DFT results

Formula	Space group	Method	Result
TaIrCo	P63/mmc	PBEsol+DMFT	electronic specific heat coefficient 6.090 mJ/(mol K²)
Ca3Pt3Ga	Cmcm	r²SCAN	E_above_hull 33 meV atom⁻¹; atomization energy per atom 4.73 eV atom⁻¹; electronic DOS g(E_F) 0.39 per eV per atom; unrenormalized Sommerfeld coefficient γ_0 6.51 mJ/(mol K²); crystal density 8.40 g/cm3; ΔH_f (incl. SOC) -0.967 eV atom⁻¹